Simulation summary

formula	space group	case	functional	result
orthorhombic LiSr$_{2}$CuP$_{2}$	Pmmn	-	PET-MAD, harmonic, on a structure that the potential relaxed and DFT didn't	lowest Γ-point optical phonon frequency from a machine-learned potential (negative if imaginary) 84 1/cm; ω$_{max}$(Γ) (MLIP, no LO-TO splitting) 438 1/cm; MLIP-predicted frequency of the softest cell-doubling mode (negative for an unstable mode) 56 1/cm; largest imaginary phonon frequency from a machine-learning potential (given as negative, 0 if none) 0 1/cm; highest phonon wavenumber calculated with a machine-learning force field 442 1/cm; average vibrational frequency calculated with a machine-learned force field 195 1/cm
rhombohedral La$_{2}$Si$_{6}$O$_{15}$	R-3c	-	a learned potential, harmonic, on a structure that the potential relaxed and DFT didn't	lowest Γ-point optical phonon frequency from a machine-learned potential (negative if imaginary) 63 1/cm; ω$_{max}$(Γ) (MLIP, no LO-TO splitting) 1241 1/cm; MLIP-predicted frequency of the softest cell-doubling mode (negative for an unstable mode) 37 1/cm; largest imaginary phonon frequency from a machine-learning potential (given as negative, 0 if none) 0 1/cm; highest phonon wavenumber calculated with a machine-learning force field 1243 1/cm; average vibrational frequency calculated with a machine-learned force field 511 1/cm
tetragonal CaMg$_{4}$Pb$_{2}$Ge	P4/mmm	element: Ca	a learned potential, harmonic, on a structure that the potential relaxed and DFT didn't	lowest Γ-point optical phonon frequency from a machine-learned potential (negative if imaginary) 19 1/cm; ω$_{max}$(Γ) (MLIP, no LO-TO splitting) 261 1/cm; MLIP-predicted frequency of the softest cell-doubling mode (negative for an unstable mode) -10 1/cm; largest imaginary phonon frequency from a machine-learning potential (given as negative, 0 if none) -10 1/cm; highest phonon wavenumber calculated with a machine-learning force field 274 1/cm
monoclinic NaHg$_{2}$ScO$_{4}$	C2/m	-	PET-MAD, harmonic (on a structure that the potential relaxed and DFT didn't)	lowest Γ-point optical phonon frequency from a machine-learned potential (negative if imaginary) 68 1/cm; ω$_{max}$(Γ) (MLIP, no LO-TO splitting) 701 1/cm; MLIP-predicted frequency of the softest cell-doubling mode (negative for an unstable mode) 29 1/cm; largest imaginary phonon frequency from a machine-learning potential (given as negative, 0 if none) 0 1/cm; highest phonon wavenumber calculated with a machine-learning force field 775 1/cm; average vibrational frequency calculated with a machine-learned force field 286 1/cm
hexagonal ZrPd$_{2}$Zn	P6$_{3}$/mmc	-	a learned potential, harmonic, on a structure that the potential relaxed and DFT didn't	lowest Γ-point optical phonon frequency from a machine-learned potential (negative if imaginary) 75 1/cm; ω$_{max}$(Γ) (MLIP, no LO-TO splitting) 225 1/cm; MLIP-predicted frequency of the softest cell-doubling mode (negative for an unstable mode) 41 1/cm; largest imaginary phonon frequency from a machine-learning potential (given as negative, 0 if none) 0 1/cm; highest phonon wavenumber calculated with a machine-learning force field 239 1/cm; average vibrational frequency calculated with a machine-learned force field 147 1/cm
orthorhombic Sc$_{3}$RuC$_{4}$	Immm	-	a learned potential, harmonic, on a structure that the potential relaxed and DFT didn't	lowest Γ-point optical phonon frequency from a machine-learned potential (negative if imaginary) 201 1/cm; ω$_{max}$(Γ) (MLIP, no LO-TO splitting) 1113 1/cm; MLIP-predicted frequency of the softest cell-doubling mode (negative for an unstable mode) 17 1/cm; largest imaginary phonon frequency from a machine-learning potential (given as negative, 0 if none) 0 1/cm; highest phonon wavenumber calculated with a machine-learning force field 1113 1/cm; average vibrational frequency calculated with a machine-learned force field 418 1/cm
monoclinic Na$_{2}$NiCl$_{6}$	P2$_{1}$/c	element: Na	a learned potential, harmonic, on a structure that the potential relaxed and DFT didn't	lowest Γ-point optical phonon frequency from a machine-learned potential (negative if imaginary) 48 1/cm; ω$_{max}$(Γ) (MLIP, no LO-TO splitting) 386 1/cm; MLIP-predicted frequency of the softest cell-doubling mode (negative for an unstable mode) 34 1/cm; largest imaginary phonon frequency from a machine-learning potential (given as negative, 0 if none) 0 1/cm; highest phonon wavenumber calculated with a machine-learning force field 392 1/cm; average vibrational frequency calculated with a machine-learned force field 180 1/cm
RbTe4	P21/c	-	a learned potential, harmonic, on a structure that the potential relaxed and DFT didn't	lowest Γ-point optical phonon frequency from a machine-learned potential (negative if imaginary) 12 1/cm; ω$_{max}$(Γ) (MLIP, no LO-TO splitting) 179 1/cm; MLIP-predicted frequency of the softest cell-doubling mode (negative for an unstable mode) 10 1/cm; largest imaginary phonon frequency from a machine-learning potential (given as negative, 0 if none) 0 1/cm; highest phonon wavenumber calculated with a machine-learning force field 180 1/cm; average vibrational frequency calculated with a machine-learned force field 81 1/cm
monoclinic AgPb$_{2}$InS$_{4}$	C2/m	-	PET-MAD, harmonic (on a structure that the potential relaxed and DFT didn't)	lowest Γ-point optical phonon frequency from a machine-learned potential (negative if imaginary) 33 1/cm; ω$_{max}$(Γ) (MLIP, no LO-TO splitting) 264 1/cm; MLIP-predicted frequency of the softest cell-doubling mode (negative for an unstable mode) -16 1/cm; largest imaginary phonon frequency from a machine-learning potential (given as negative, 0 if none) -16 1/cm; highest phonon wavenumber calculated with a machine-learning force field 266 1/cm
hexagonal Ba$_{2}$ZnSi$_{3}$	P-6m2	-	PET-OMAD, harmonic (on a structure that the potential relaxed and DFT didn't)	lowest Γ-point optical phonon frequency from a machine-learned potential (negative if imaginary) -73 1/cm; ω$_{max}$(Γ) (MLIP, no LO-TO splitting) 358 1/cm; MLIP-predicted frequency of the softest cell-doubling mode (negative for an unstable mode) -73 1/cm; largest imaginary phonon frequency from a machine-learning potential (given as negative, 0 if none) -73 1/cm; highest phonon wavenumber calculated with a machine-learning force field 358 1/cm
tetragonal BaCd$_{2}$Pb$_{2}$	I4/mmm	element: Ba	a learned potential, harmonic, on a structure that the potential relaxed and DFT didn't	lowest Γ-point optical phonon frequency from a machine-learned potential (negative if imaginary) 35 1/cm; ω$_{max}$(Γ) (MLIP, no LO-TO splitting) 164 1/cm; MLIP-predicted frequency of the softest cell-doubling mode (negative for an unstable mode) 28 1/cm; largest imaginary phonon frequency from a machine-learning potential (given as negative, 0 if none) 0 1/cm; highest phonon wavenumber calculated with a machine-learning force field 168 1/cm; average vibrational frequency calculated with a machine-learned force field 75 1/cm
Y2IClO6	P1	element: I	a learned potential, harmonic, on a structure that the potential relaxed and DFT didn't	lowest Γ-point optical phonon frequency from a machine-learned potential (negative if imaginary) 105 1/cm; ω$_{max}$(Γ) (MLIP, no LO-TO splitting) 797 1/cm; MLIP-predicted frequency of the softest cell-doubling mode (negative for an unstable mode) -8 1/cm; highest phonon wavenumber calculated with a machine-learning force field 850 1/cm
orthorhombic In$_{3}$Ti$_{4}$Ta$_{3}$O$_{20}$	Cmm2	-	a learned potential, harmonic, on a structure that the potential relaxed and DFT didn't	lowest Γ-point optical phonon frequency from a machine-learned potential (negative if imaginary) -147 1/cm; ω$_{max}$(Γ) (MLIP, no LO-TO splitting) 858 1/cm; MLIP-predicted frequency of the softest cell-doubling mode (negative for an unstable mode) -146 1/cm; largest imaginary phonon frequency from a machine-learning potential (given as negative, 0 if none) -147 1/cm; highest phonon wavenumber calculated with a machine-learning force field 907 1/cm
Na2Sn2O3	I213	element: Na	a learned potential, harmonic, on a structure that the potential relaxed and DFT didn't	lowest Γ-point optical phonon frequency from a machine-learned potential (negative if imaginary) 73 1/cm; ω$_{max}$(Γ) (MLIP, no LO-TO splitting) 638 1/cm; MLIP-predicted frequency of the softest cell-doubling mode (negative for an unstable mode) 39 1/cm; largest imaginary phonon frequency from a machine-learning potential (given as negative, 0 if none) 0 1/cm; highest phonon wavenumber calculated with a machine-learning force field 712 1/cm; average vibrational frequency calculated with a machine-learned force field 227 1/cm
orthorhombic CaY$_{2}$Al$_{2}$	Cmmm	element: Ca	PET-MAD, harmonic (on a structure that the potential relaxed and DFT didn't)	lowest Γ-point optical phonon frequency from a machine-learned potential (negative if imaginary) 110 1/cm; ω$_{max}$(Γ) (MLIP, no LO-TO splitting) 345 1/cm; MLIP-predicted frequency of the softest cell-doubling mode (negative for an unstable mode) 47 1/cm; largest imaginary phonon frequency from a machine-learning potential (given as negative, 0 if none) 0 1/cm; highest phonon wavenumber calculated with a machine-learning force field 345 1/cm; average vibrational frequency calculated with a machine-learned force field 168 1/cm